crystal & space group & functional & result & experimental value \\
\hline
tetragonal Cd1 Se5 Zn4 & I$\bar{4}$m2 & r²SCAN & E$_{hull}$ 9 meV/atom; atomisation energy per atom 2.78 eV/atom; crystallographic density D$_{x}$ 5.35 g/cm3 & - \\
rhombohedral Ce3 Pu1 S8 Tl3 & R$\bar{3}$m & r2SCAN+rVV10 & E$_{hull}$ 39 meV/atom; atomisation energy per atom 4.92 eV/atom; crystallographic density D$_{x}$ 5.83 g/cm3; spin-orbit-corrected formation energy per atom -1.654 eV/atom & - \\
trigonal F6 In1 Mn1 Mo1 & P$\bar{3}$1c & r2SCAN+U & E$_{hull}$ 65 meV/atom; crystallographic density D$_{x}$ 3.95 g/cm3 & - \\
maxwellite (NaFe(AsO$_{4}$)F) & - & r2SCAN+U & E$_{hull}$ 0.0 meV/atom; crystallographic density D$_{x}$ 4.05 g/cm3 & - \\
monoclinic Ce2 K2 Se6 Sn1 & C2/m & r2SCAN+rVV10 & E$_{hull}$ 75 meV/atom; atomisation energy per atom 4.27 eV/atom; crystallographic density D$_{x}$ 4.46 g/cm3; spin-orbit-corrected formation energy per atom -1.524 eV/atom & - \\
orthorhombic Cr1 O8 Ru1 Sr4 & Cmmm & r2SCAN+U & E$_{hull}$ 0.0 meV/atom; crystallographic density D$_{x}$ 5.58 g/cm3 & - \\
trigonal Ac1 Fe1 O6 Pt1 & P312 & r2SCAN+U & E$_{hull}$ 108 meV/atom; crystallographic density D$_{x}$ 7.81 g/cm3; spin-orbit-corrected formation energy per atom -1.774 eV/atom & - \\
monoclinic Cd2 I8 Pt1 & C2/m & r2SCAN+rVV10 & E$_{hull}$ 48 meV/atom; atomisation energy per atom 2.27 eV/atom; crystallographic density D$_{x}$ 5.65 g/cm3; spin-orbit-corrected formation energy per atom -0.399 eV/atom & - \\
monoclinic Br6 Mg1 Pu2 & C2/m & r2SCAN+rVV10 & E$_{hull}$ 55 meV/atom; atomisation energy per atom 3.75 eV/atom; crystallographic density D$_{x}$ 6.00 g/cm3; spin-orbit-corrected formation energy per atom -1.689 eV/atom & - \\
tetragonal Br2 Cu1 Fr1 & P4$_{2}$/m & r2SCAN+rVV10 & E$_{hull}$ 75 meV/atom; crystallographic density D$_{x}$ 4.12 g/cm3; spin-orbit-corrected formation energy per atom -1.108 eV/atom & - \\
RbTcF8 & P4/nmm & r²SCAN & E$_{hull}$ 0.0 meV/atom; atomisation energy per atom 3.63 eV/atom; crystallographic density D$_{x}$ 3.94 g/cm3 & - \\
monoclinic LiTiP$_{2}$O$_{7}$ (lithium titanium pyrophosphate) & P2$_{1}$ & r2SCAN+U & E$_{hull}$ 0.0 meV/atom; crystallographic density D$_{x}$ 2.83 g/cm3 & - \\
orthorhombic Ga1 O1 Se1 Tl1 & Pca2$_{1}$ & r2SCAN+rVV10 & E$_{hull}$ 59 meV/atom; atomisation energy per atom 3.90 eV/atom; crystallographic density D$_{x}$ 6.98 g/cm3; spin-orbit-corrected formation energy per atom -1.139 eV/atom & - \\
triclinic C$_{6}$H$_{26}$N$_{4}$O$_{10}$S$_{2}$ & P$\bar{1}$ & r2SCAN+rVV10 & E$_{hull}$ 86 meV/atom; atomisation energy per atom 4.02 eV/atom; crystallographic density D$_{x}$ 1.63 g/cm3 & - \\
monoclinic Na1 O6 Pu1 Sr2 & P2$_{1}$/c & r²SCAN & E$_{hull}$ 0.0 meV/atom; atomisation energy per atom 5.29 eV/atom; crystallographic density D$_{x}$ 6.09 g/cm3; spin-orbit-corrected formation energy per atom -2.860 eV/atom & - \\
orthorhombic Cd1 Cu1 O8 Pu2 & Cmmm & r²SCAN & E$_{hull}$ 78 meV/atom; atomisation energy per atom 4.92 eV/atom; crystallographic density D$_{x}$ 8.48 g/cm3; spin-orbit-corrected formation energy per atom -2.148 eV/atom & - \\
CaIrO4 & P21 & r²SCAN & E$_{hull}$ 55 meV/atom; atomisation energy per atom 5.02 eV/atom; crystallographic density D$_{x}$ 6.71 g/cm3; spin-orbit-corrected formation energy per atom -1.611 eV/atom & - \\
monoclinic Cu1 Li3 O12 V4 & C2 & r²SCAN & E$_{hull}$ 5 meV/atom; atomisation energy per atom 5.45 eV/atom; crystallographic density D$_{x}$ 3.09 g/cm3 & - \\
Cd2BiI & I-42d & r2SCAN+rVV10 & E$_{hull}$ 102 meV/atom; atomisation energy per atom 1.83 eV/atom; crystallographic density D$_{x}$ 6.00 g/cm3; spin-orbit-corrected formation energy per atom -0.145 eV/atom & - \\
rhombohedral Ag4 P10 Pb1 & R3m & r²SCAN & E$_{hull}$ 0.0 meV/atom; atomisation energy per atom 3.28 eV/atom; crystallographic density D$_{x}$ 4.95 g/cm3; spin-orbit-corrected formation energy per atom -0.064 eV/atom & - \\
monoclinic Sc$_{2}$S$_{3}$ (scandium(III) sulfide) & C2/m & r²SCAN & E$_{hull}$ 0.0 meV/atom; atomisation energy per atom 5.58 eV/atom; crystallographic density D$_{x}$ 2.90 g/cm3 & Sc2S3 (Fddd): cohesive energy 5.71 eV per atom (heats of formation); Sc2S3 (Sc2S3 type, orthorhombic, Fddd): density 2.89 g/cm³ (298 K) \\
tetragonal Am2 O5 Ra1 Zn1 & I4/mcm & r²SCAN & E$_{hull}$ 45 meV/atom; atomisation energy per atom 5.12 eV/atom; crystallographic density D$_{x}$ 10.65 g/cm3; spin-orbit-corrected formation energy per atom -2.748 eV/atom & - \\
orthorhombic Co3 Ge4 Y2 & Cmce & r²SCAN & E$_{hull}$ 109 meV/atom; atomisation energy per atom 4.69 eV/atom; crystallographic density D$_{x}$ 7.47 g/cm3 & - \\
trigonal O6 Te1 Yb2 & P321 & r²SCAN & E$_{hull}$ 6 meV/atom; atomisation energy per atom 5.12 eV/atom; crystallographic density D$_{x}$ 7.95 g/cm3; spin-orbit-corrected formation energy per atom -2.542 eV/atom & - \\
orthorhombic La5 N9 Si3 & Cmce & r²SCAN & E$_{hull}$ 0.0 meV/atom; atomisation energy per atom 6.10 eV/atom; crystallographic density D$_{x}$ 6.14 g/cm3 & - \\
Li2TlMnBr6 & R-3 & r2SCAN+U+rVV10 & E$_{hull}$ 46 meV/atom; crystallographic density D$_{x}$ 4.47 g/cm3; spin-orbit-corrected formation energy per atom -1.227 eV/atom & - \\
monoclinic Br1 F2 Hg1 K1 & P2$_{1}$/m & r2SCAN+rVV10 & E$_{hull}$ 32 meV/atom; atomisation energy per atom 2.82 eV/atom; crystallographic density D$_{x}$ 5.27 g/cm3; spin-orbit-corrected formation energy per atom -1.830 eV/atom & - \\
triclinic C$_{16}$H$_{11}$NOS$_{2}$ & P$\bar{1}$ & r2SCAN+rVV10 & E$_{hull}$ 221 meV/atom; atomisation energy per atom 5.26 eV/atom; crystallographic density D$_{x}$ 1.52 g/cm3 & - \\
monoclinic B4 Mn3 O12 Tl1 & C2 & r2SCAN+U & E$_{hull}$ 54 meV/atom; crystallographic density D$_{x}$ 5.01 g/cm3; spin-orbit-corrected formation energy per atom -2.173 eV/atom & - \\
Na2SrNp2O7 & I4/mmm & r²SCAN & E$_{hull}$ 90 meV/atom; atomisation energy per atom 5.66 eV/atom; crystallographic density D$_{x}$ 6.48 g/cm3; spin-orbit-corrected formation energy per atom -2.977 eV/atom & - \\
monoclinic C$_{24}$H$_{14}$ & P2$_{1}$/c & r2SCAN+rVV10 & E$_{hull}$ 149 meV/atom; atomisation energy per atom 5.70 eV/atom; crystallographic density D$_{x}$ 1.45 g/cm3 & - \\
CaSeO3 & P21/c & r2SCAN+rVV10 & E$_{hull}$ 57 meV/atom; atomisation energy per atom 4.73 eV/atom; crystallographic density D$_{x}$ 3.42 g/cm3 & - \\